DFT results

Within HSE06, interstitial Al in SrAl4O7 in C2/c is found to have a (3+/+) CTL above the VBM of 3.52 eV and a (3+/+) CTL below the CBM of 2.03 eV.
Within r2SCAN, Ru2Si in P63/mmc is found to have a density of 9.677 g/cm^3, a mean nearest-neighbour (NN) spacing of 2.480 Å, an a of 4.153 Å, a unit-cell parameter c of 5.290 Å and a d_avg (Ru site to first-shell neighbours) of 2.667 Å. Experiment gives Ru2Si (orthorhombic, Pnma) a density of 9.75 g/cm³.
Within r2SCAN, Sr3TiO5 in I4/mcm is found to have a compression modulus of 84 GPa.
Within r2SCAN, the (001) facet of AcNiIrInGa in P4/nmm (remark: on the second side of (001), C next to Ac and Ni, H to Ni) is found to have a r2SCAN dissociative adsorption energy of CH4 (adjacent fragments) of -1.00 eV.
Within r²SCAN+rVV10, PdUCl6 in C2/m is found to have a CBM effective mass of 2.60 m₀.
Within r2SCAN, NiSn2 in Cmce is found to have a Ni 3d partial density of states at the Fermi level per eV per Ni atom of 0.44, a Sn 5s partial density of states at the Fermi level per eV per Sn atom of 0.11 and a Sn 5p partial density of states at the Fermi level per eV per Sn atom of 0.23.
Pt2In3 in P-3m1 was studied in r2SCAN, where its highest phonon frequency ω_max equals 188 cm^-1, its centroid of the phonon DOS equals 109 cm^-1, its θD (from mean phonon frequency) equals 210 K, its largest frequency gap in the phonon band structure equals 0 cm^-1, its vibrational zero-point energy equals 20.3 meV atom⁻¹ and its specific heat capacity at constant volume cV (T = 298 K) equals 0.165 J/g·K.
YScAlN3 in P3m1 (uniaxial [0001] strain of +2%) was studied in LDA, where its volume per atom equals 11.1 Å³/atom.